1. Sc2InAl2 (space group P4/mbm): r²SCAN N(EF) 0.31 per eV per atom
2. Sc6MnAl2 (space group P-62m): r²SCAN N(EF) 0.94 per eV per atom
3. Y3Al4Ge2 (space group C2/m): r²SCAN N(EF) 0.29 per eV per atom
4. ScMg5Pt6 (space group Cmmm): r²SCAN N(EF) 0.23 per eV per atom
5. Ca3Ga8Al3 (space group Immm): r²SCAN N(EF) 0.31 per eV per atom
6. La4Ni2Au5 (space group P2/m): r²SCAN N(EF) 0.71 per eV per atom
7. SrBiSb2 (space group P4/mmm): r2SCAN+rVV10 N(EF) 0.49 per eV per atom
8. La8Ga2Bi (space group C2/m): r²SCAN N(EF) 0.97 per eV per atom
9. V5Ga5Al2 (space group C2/m): r²SCAN N(EF) 0.38 per eV per atom
10. ZrAu4Zn3 (space group R-3m): r²SCAN N(EF) 0.40 per eV per atom
11. La3CSe2 (space group Fddd): r2SCAN+rVV10 N(EF) 0.32 per eV per atom
12. La3RhCu (space group P2_1/c): r²SCAN N(EF) 0.82 per eV per atom
13. IrCu7Zn3 (space group Cm): r²SCAN N(EF) 0.33 per eV per atom
14. V3Al (space group P21/m): r²SCAN N(EF) 0.80 per eV per atom
15. Y2RuZn16 (space group R3m): r²SCAN N(EF) 0.36 per eV per atom
16. Ni2SbAs (space group Pbcm): r²SCAN N(EF) 0.46 per eV per atom